Simulation summary

Ra₃In₂O₅Cl₂ (I4/mmm) by r²SCAN → c_V(298 K) 0.253 J g⁻¹ K⁻¹
Na2CaV4O12 (P4/nbm) by r²SCAN → c_V(298 K) 0.729 J g⁻¹ K⁻¹
rhombohedral YOF (R-3m) by r²SCAN → c_V(298 K) 0.498 J g⁻¹ K⁻¹